{"compound": "monoclinic HfO2", "system": "W incorporated on the Hf sublattice paired with Zr incorporated on the Hf sublattice", "method": "HSE06", "remark": "some electrons of W_Hf–Zr_Hf(-3) may be the host's own; some electrons of W_Hf(-3) may be the host's own", "binding energy (positive if they attract) (W_Hf(-3) + Zr_Hf(0) → W_Hf–Zr_Hf(-3)) [eV]": 0.17}
{"compound": "monoclinic ZrO2", "space_group": "P21/c", "system": "Ca incorporated on the Zr sublattice paired with an interstitial H atom", "method": "HSE06", "remark": "the host may rearrange around Ca_Zr(0)", "binding energy (positive if they attract) (between neutral defects) [eV]": 3.93}